Calculated properties

Fe15Mn [Pm-3m] was studied in r²SCAN, where its directionally averaged linear thermal expansion coefficient α_L at 1000 K equals 14.7 ppm/K and its directionally averaged linear thermal expansion coefficient α_L at 1300 K equals 15.0 ppm/K.
L10 PdFe was studied in r²SCAN, where its directionally averaged linear thermal expansion coefficient α_L at 100 K equals 10.2 ppm/K, its directionally averaged linear thermal expansion coefficient α_L at 200 K equals 13.5 ppm/K, its directionally averaged linear thermal expansion coefficient α_L at room temperature equals 14.4 ppm/K, its directionally averaged linear thermal expansion coefficient α_L at 400 K equals 14.7 ppm/K, its directionally averaged linear thermal expansion coefficient α_L at 500 K equals 15.0 ppm/K and its directionally averaged linear thermal expansion coefficient α_L at 700 K equals 15.2 ppm/K.
Within r²SCAN+U, orthorhombic perovskite CoYO3 is found to have a directionally averaged linear thermal expansion coefficient α_L at 1000 K of 8.6 ppm/K and a directionally averaged linear thermal expansion coefficient α_L at 1300 K of 8.7 ppm/K.
Within r²SCAN, CdZnS2 [Pmc21] is found to have a directionally averaged linear thermal expansion coefficient α_L at 1300 K of 7.4 ppm/K.